DFT results

Task: estimate the r²SCAN result for graţianite (Bi$_2$MnS$_4$).
Answer: bulk elastic modulus 34 GPa

Task: estimate the HSE06 with spin–orbit coupling result for cinnabar HgTe.
Answer: undoped thermopower at 600 K with ∇T along a -362 μV K⁻¹, undoped thermopower at 900 K with ∇T along a -233 μV K⁻¹, undoped c-axis Seebeck coefficient at 600 K -665 μV K⁻¹ and undoped c-axis Seebeck coefficient at 900 K -499 μV K⁻¹